r2SCAN run on TbAs (Fm3̄m) finished: elastic modulus c11 = 197 GPa, elastic modulus c12 = 25.4 GPa, elastic modulus c44 = 44.7 GPa
r2SCAN+U shifted to the HSE06 gap run on MgMn₃CrO₈ (Cm) finished: theoretical energy difference ΔE (absorption onset minus band gap) = 0.32 eV, direct absorption edge (α = 10 μm⁻¹) = 3.44 eV, direct absorption coefficient at 589 nm = 0.00 per μm, ideal solar cell efficiency η (thickness L = 0.5 μm, direct absorption) = 6.9 %
r2SCAN run on SrCu2SiS3Se (P1), +0.8% biaxial strain in the (001) plane finished: lowest optical-branch frequency at the BZ center (negative for an imaginary mode) = 47.53 1/cm, average high-frequency dielectric constant = 5.960, long-wavelength index of refraction (isotropic average) = 2.441
r2SCAN run on Ca2Ir2Ga (Immm) (remark: metallic, and in good metals electrons carry most of the heat) finished: B/G ratio = 2.34, longitudinal sound velocity = 4.26 km/s, transverse acoustic velocity = 2.23 km/s, Debye-averaged speed of sound = 2.49 km/s, Debye temperature θD = 271 K, lower limit of lattice thermal conductivity = 0.65 W/(m K)
PBEsol run on SrScTe₃ (C2/m) finished: incompressibility = 28 GPa
r2SCAN run on Ba3Pd7Au2 (R-3m) finished: plasma energy ħω_p = 1.67 eV, Fermi velocity vF (rms) = 3.11 ×10⁵ m/s, ρ0λ product = 60.7 ×10⁻¹⁶ Ω m², ωp,min = 1.64 eV, largest principal value of ωp = 1.71 eV, ρλ along the most favorable axis = 60.1 ×10⁻¹⁶ Ω m²
r2SCAN+SOC run on Sr₂Zn₄AlGaGe₂ (Amm2) finished: average volume per atom = 20.2 A^3/atom
r2SCAN+rVV10 run on Tl₄LaY₃Te₈ (R3̄m) finished: energy above the hull (EAH) = 5 meV per atom, cohesive energy = 4.18 eV atom⁻¹, theoretical density = 6.67 g cm⁻³, SOC-corrected formation energy = -1.219 eV atom⁻¹
PBEsol run on Y2IrSi (Amm2), -2% uniaxial strain along [001] (remark: without LO-TO splitting) finished: top zone-centre optical mode = 332 1/cm
r2SCAN+U run on CaMg₁₄CoO₁₆ (P4/mmm) (remark: without LO-TO splitting) finished: top zone-centre optical mode = 660 1/cm
r2SCAN+rVV10 run on KBa₂USe₅ (Immm) finished: maximum spin moment within an atomic sphere = 1.28 μB
r2SCAN run on a-Al₂O₃/Mo₃In interface (remark: a learned potential made the glass; this method failed a lab check: effective work function on HfO₂) finished: effective gate work function φm,eff = 4.069 eV
r2SCAN+rVV10 run on CaSe(100) on a CaCN₂(011̄2) substrate finished: work of separation = 0.478 J m-2, closest atomic contact across the interface = 2.59 angstrom, interfacial dipole = 0.439 eV
r2SCAN run on Nb₅Te₄ (I4/m), Nb 3d core level, reference: niobium, in space group 229 finished: Fermi-level-referenced binding energy (BE) = 203.39 eV, core-level binding energy shift = 1.09 eV, initial-state core-level shift = 1.25 eV, core-level shift due to final-state effects = -0.15 eV
r2SCAN run on Zr₃Ir₄Ge₂Si₂ (Immm) finished: R(450 nm) = 49 %, R(550 nm) = 47 %, R(633 nm) = 49 %, R(650 nm) = 49 %
r2SCAN run on Eu5SiO4Cl6 (C2/c) finished: B/G ratio = 2.08, longitudinal sound velocity = 3.70 km/s, transverse acoustic velocity = 2.00 km/s, Debye-averaged speed of sound = 2.24 km/s, Debye temperature θD = 241 K, lower limit of lattice thermal conductivity = 0.56 W/(m K)
r2SCAN run on ZnBe2S3 (Fdd2) finished: closest Be–S contact distance = 2.09 angstrom, closest Zn–S contact distance = 2.30 angstrom
r2SCAN+rVV10 run on Ru2O3(SO3) (P-1) finished: theoretical density = 5.04 g cm⁻³, decomposition energy ΔEd (compound minus competing phases) = 110 meV per atom, cohesive energy = 4.84 eV atom⁻¹
r2SCAN+U run on Ca₃FeRhO₆ (R3̄c), at a temperature of 300 K finished: κph = 4.4 W/(m K), κL (isotopically pure) = 4.4 W/(m K), κL at 100 nm grain size = 3.7 W/(m K), lattice thermal diffusivity = 1.5 mm²/s, ρc_v = 2.82 MJ/(m³ K), heat-capacity-weighted anharmonic linewidth (% of frequency) = 3.0
vdW-DF3-opt2 run on (001) SrPdIn surface (Pnma), 4.2-Å-thick slab finished: electron work function = 2.80 eV
r2SCAN+rVV10 run on Ra₆S₅ (C2/m) finished: electronic DOS at the Fermi energy = 0.34 per eV per atom
r2SCAN run on ScCuSi2 (Cmcm) finished: real part ε1 of the complex permittivity for 633 nm light = -1.5, imaginary part of the dielectric function at 633 nm = 21
r2SCAN run on AgCuGa₂O₄ (P6̄m2), at p = 1.5 GPa finished: lowest optical-branch frequency at the BZ center (negative for an imaginary mode) = 42.83 1/cm
r2SCAN with spin–orbit coupling run on Ti₆WCo₅ (Cmmm) finished: m_orb(W) for M ∥ b = -0.009 μB, orbital moment of W for a-axis magnetisation = -0.012 μB